Calculated properties

Within PBEsol on HSE06 bands, mobile electrons in ordered In₀.₈₇₅Ga₀.₁₂₅P (F4̄3m) is found to have a drift mobility at 300 K of 4000 cm²/Vs, a weighted mobility μw at 300 K of 130 cm²/Vs, a diffusion constant at 300 K of 100 cm²/s, a momentum scattering time (300 K) of 250 fs, a relative contribution of the acoustic branches to electrical resistivity (nearest 5%) of 0.00 and a transport effective mass at 300 K of 0.11 mₑ.